Computed values

According to r²SCAN+U, Ni2La3SrO8 (space group Amm2, No. 38) has a stiffness coefficient c44 of 81.7 GPa, a stiffness coefficient c55 of 78.6 GPa and a stiffness coefficient c66 of 105 GPa.
At the r²SCAN level, KZnB3O6 (space group P-1) shows a wavenumber ν̃ of the most intense IR line of 1230 1/cm, a highest infrared intensity among the vibrational modes of 1698 km/mol, a total integrated IR intensity of 8205 km/mol and an ω_LO,max of 1531 1/cm.
According to HSE06, MgCoO3 (space group Pnma) has a maximum absolute local magnetic moment on Co (atomic-sphere integration) of 0.97 Bohr magnetons.
At the r²SCAN level, SrIr2P2 (space group P3221) shows an ω_LO,max of 492 1/cm.